baddeleyite-type HfO2, interstitial F atom neighboring Y replacing Hf by DFT-HSE06 (remark: Y_Hf–F_i(0) can rearrange into a lower defect; the host may rearrange around Y_Hf–F_i(0); Y_Hf–F_i can rearrange into a lower defect; F_i(+1) can rearrange into a lower defect; F_i can rearrange into a lower defect) -> complex binding energy ((Y_Hf-F_i)^{×} from Y_Hf′ + F_i^{•}, > 0 is attractive) 0.84 eV